First-principles data

r2SCAN+U gives NbV$_{3}$O$_{8}$ (Cm, #8) a vibrational entropy (100 K) of 40 J/(mol K), a vibrational entropy (200 K) of 125 J/(mol K), a vibrational entropy (298 K) of 204 J/(mol K), a vibrational entropy (600 K) of 379 J/(mol K) and a vibrational entropy (1000 K) of 523 J/(mol K).
r2SCAN predicts that Mn$_{3}$Co$_{8}$Si$_{5}$ (Pm$\bar{3}$m, #221) has a vibrational entropy (50 K) of 8 J/(mol K), a vibrational entropy (100 K) of 64 J/(mol K), a vibrational entropy (200 K) of 219 J/(mol K), a vibrational entropy (298 K) of 349 J/(mol K), a vibrational entropy (600 K) of 606 J/(mol K) and a vibrational entropy (1000 K) of 806 J/(mol K).
r2SCAN gives yttrium gallium garnet (YGG) (Y3Ga5O12) a vibrational entropy (50 K) of 14 J/(mol K), a vibrational entropy (100 K) of 74 J/(mol K), a vibrational entropy (200 K) of 226 J/(mol K), a vibrational entropy (298 K) of 362 J/(mol K), a vibrational entropy (600 K) of 660 J/(mol K) and a vibrational entropy (1000 K) of 902 J/(mol K).
r2SCAN+U gives MgNiO$_{3}$ (R$\bar{3}$, #148) a vibrational entropy (50 K) of 1.5 J/(mol K), a vibrational entropy (100 K) of 8.5 J/(mol K), a vibrational entropy (200 K) of 35.5 J/(mol K), a vibrational entropy (298 K) of 65.0 J/(mol K), a vibrational entropy (600 K) of 136.0 J/(mol K) and a vibrational entropy (1000 K) of 195.5 J/(mol K).
r2SCAN gives KAgP$_{2}$O$_{6}$ (P2$_{1}$/c, #14) a vibrational entropy (50 K) of 31 J/(mol K), a vibrational entropy (100 K) of 80 J/(mol K), a vibrational entropy (200 K) of 160 J/(mol K), a vibrational entropy (298 K) of 223 J/(mol K), a vibrational entropy (600 K) of 360 J/(mol K) and a vibrational entropy (1000 K) of 476 J/(mol K).
r2SCAN gives PrBi$_{2}$O$_{4}$I (P4/mmm, #123) a vibrational entropy (50 K) of 33.6 J/(mol K), a vibrational entropy (100 K) of 88.0 J/(mol K), a vibrational entropy (200 K) of 175.2 J/(mol K), a vibrational entropy (298 K) of 240.8 J/(mol K), a vibrational entropy (600 K) of 369.6 J/(mol K) and a vibrational entropy (1000 K) of 469.6 J/(mol K).
r2SCAN gives BiInTeO$_{6}$ (P$\bar{3}$1c, #163) a vibrational entropy (50 K) of 19.8 J/(mol K), a vibrational entropy (100 K) of 57.6 J/(mol K), a vibrational entropy (200 K) of 131.4 J/(mol K), a vibrational entropy (298 K) of 194.4 J/(mol K), a vibrational entropy (600 K) of 330.3 J/(mol K) and a vibrational entropy (1000 K) of 440.1 J/(mol K).
r2SCAN+U gives FeVAsO6 (P42nm) a vibrational entropy (50 K) of 3.6 J/(mol K), a vibrational entropy (100 K) of 20.7 J/(mol K), a vibrational entropy (200 K) of 76.5 J/(mol K), a vibrational entropy (298 K) of 132.3 J/(mol K), a vibrational entropy (600 K) of 261.0 J/(mol K) and a vibrational entropy (1000 K) of 369.0 J/(mol K).
r2SCAN gives SrGaGeH (P3m1, #156) a vibrational entropy (50 K) of 13.6 J/(mol K), a vibrational entropy (100 K) of 41.6 J/(mol K), a vibrational entropy (200 K) of 84.4 J/(mol K), a vibrational entropy (298 K) of 113.6 J/(mol K), a vibrational entropy (600 K) of 172.0 J/(mol K) and a vibrational entropy (1000 K) of 219.6 J/(mol K).
r2SCAN gives MoSI (F$\bar{4}$3m, #216) a vibrational entropy (50 K) of 9.6 J/(mol K), a vibrational entropy (100 K) of 30.0 J/(mol K), a vibrational entropy (200 K) of 64.8 J/(mol K), a vibrational entropy (298 K) of 90.0 J/(mol K), a vibrational entropy (600 K) of 139.2 J/(mol K) and a vibrational entropy (1000 K) of 176.7 J/(mol K).
r2SCAN gives Cs$_{2}$TcF$_{6}$ (P$\bar{3}$m1, #164) a vibrational entropy (50 K) of 50.4 J/(mol K), a vibrational entropy (100 K) of 119.7 J/(mol K), a vibrational entropy (200 K) of 223.2 J/(mol K), a vibrational entropy (298 K) of 297.0 J/(mol K), a vibrational entropy (600 K) of 441.9 J/(mol K) and a vibrational entropy (1000 K) of 554.4 J/(mol K).
r2SCAN+U gives Cs$_{4}$CdNi$_{3}$F$_{12}$ (R$\bar{3}$m, #166) a vibrational entropy (50 K) of 74 J/(mol K), a vibrational entropy (100 K) of 212 J/(mol K), a vibrational entropy (200 K) of 448 J/(mol K), a vibrational entropy (298 K) of 620 J/(mol K), a vibrational entropy (600 K) of 948 J/(mol K) and a vibrational entropy (1000 K) of 1198 J/(mol K).
r2SCAN predicts that Al$_{3}$O$_{3}$N (R$\bar{3}$m, #166) has a vibrational entropy (50 K) of 0.7 J/(mol K), a vibrational entropy (100 K) of 6.3 J/(mol K), a vibrational entropy (200 K) of 36.4 J/(mol K), a vibrational entropy (298 K) of 73.5 J/(mol K), a vibrational entropy (600 K) of 167.3 J/(mol K) and a vibrational entropy (1000 K) of 249.9 J/(mol K).
r2SCAN predicts that BaZrWO$_{6}$ (P$\bar{3}$1c, #163) has a vibrational entropy (50 K) of 28.8 J/(mol K), a vibrational entropy (100 K) of 71.1 J/(mol K), a vibrational entropy (200 K) of 146.7 J/(mol K), a vibrational entropy (298 K) of 208.8 J/(mol K), a vibrational entropy (600 K) of 343.8 J/(mol K) and a vibrational entropy (1000 K) of 452.7 J/(mol K).
r2SCAN predicts that Sr2Hf7O16 (R-3) has a vibrational entropy (50 K) of 32 J/(mol K), a vibrational entropy (100 K) of 127 J/(mol K), a vibrational entropy (200 K) of 332 J/(mol K), a vibrational entropy (298 K) of 508 J/(mol K), a vibrational entropy (600 K) of 885 J/(mol K) and a vibrational entropy (1000 K) of 1188 J/(mol K).
r2SCAN predicts that Li$_{16}$Nb$_{2}$ON$_{8}$ (R$\bar{3}$, #148) has a vibrational entropy (50 K) of 8 J/(mol K), a vibrational entropy (100 K) of 51 J/(mol K), a vibrational entropy (200 K) of 205 J/(mol K), a vibrational entropy (298 K) of 370 J/(mol K), a vibrational entropy (600 K) of 759 J/(mol K) and a vibrational entropy (1000 K) of 1083 J/(mol K).
r2SCAN gives BaZn$_{2}$ (C2/c, #15) a vibrational entropy (50 K) of 29.1 J/(mol K), a vibrational entropy (100 K) of 67.8 J/(mol K), a vibrational entropy (200 K) of 115.8 J/(mol K), a vibrational entropy (298 K) of 144.9 J/(mol K), a vibrational entropy (600 K) of 196.8 J/(mol K) and a vibrational entropy (1000 K) of 234.9 J/(mol K).
r2SCAN gives Zr$_{9}$Co$_{7}$In$_{14}$ (Fm$\bar{3}$m, #225) a vibrational entropy (50 K) of 129 J/(mol K), a vibrational entropy (100 K) of 408 J/(mol K), a vibrational entropy (200 K) of 837 J/(mol K), a vibrational entropy (298 K) of 1116 J/(mol K), a vibrational entropy (600 K) of 1626 J/(mol K) and a vibrational entropy (1000 K) of 2007 J/(mol K).
r2SCAN gives C15 TiCo$_{2}$ (Fd$\bar{3}$m, #227) a vibrational entropy (50 K) of 5.4 J/(mol K), a vibrational entropy (100 K) of 23.7 J/(mol K), a vibrational entropy (200 K) of 60.0 J/(mol K), a vibrational entropy (298 K) of 86.1 J/(mol K), a vibrational entropy (600 K) of 136.2 J/(mol K) and a vibrational entropy (1000 K) of 173.7 J/(mol K).
r2SCAN+U predicts that inverse spinel nickel gallium oxide (NiGa2O4) (Imma, #74) has a vibrational entropy (50 K) of 3.5 J/(mol K), a vibrational entropy (100 K) of 21.0 J/(mol K), a vibrational entropy (200 K) of 69.3 J/(mol K), a vibrational entropy (298 K) of 115.5 J/(mol K), a vibrational entropy (600 K) of 219.1 J/(mol K) and a vibrational entropy (1000 K) of 303.8 J/(mol K). When NiGa2O4 (Fd-3m) is measured, the standard entropy is 130.2 J/(mol K) (298 K).
r2SCAN predicts that KNa2GaO3 (Pnma) has a vibrational entropy (50 K) of 13.3 J/(mol K), a vibrational entropy (100 K) of 50.4 J/(mol K), a vibrational entropy (200 K) of 122.5 J/(mol K), a vibrational entropy (298 K) of 177.8 J/(mol K), a vibrational entropy (600 K) of 288.4 J/(mol K) and a vibrational entropy (1000 K) of 375.2 J/(mol K).
r2SCAN predicts that cubic pyrochlore yttrium digermanate (Y2Ge2O7) has a vibrational entropy (50 K) of 8 J/(mol K), a vibrational entropy (100 K) of 36 J/(mol K), a vibrational entropy (200 K) of 112 J/(mol K), a vibrational entropy (298 K) of 184 J/(mol K), a vibrational entropy (600 K) of 345 J/(mol K) and a vibrational entropy (1000 K) of 478 J/(mol K).
r2SCAN gives IrGe (Pnma) a vibrational entropy (50 K) of 8.6 J/(mol K), a vibrational entropy (100 K) of 25.8 J/(mol K), a vibrational entropy (200 K) of 53.2 J/(mol K), a vibrational entropy (298 K) of 71.4 J/(mol K), a vibrational entropy (600 K) of 105.4 J/(mol K) and a vibrational entropy (1000 K) of 130.6 J/(mol K).
r2SCAN+U gives MgCo3MnO8 (C2) a vibrational entropy (50 K) of 5 J/(mol K), a vibrational entropy (100 K) of 26 J/(mol K), a vibrational entropy (200 K) of 95 J/(mol K), a vibrational entropy (298 K) of 170 J/(mol K), a vibrational entropy (600 K) of 352 J/(mol K) and a vibrational entropy (1000 K) of 508 J/(mol K).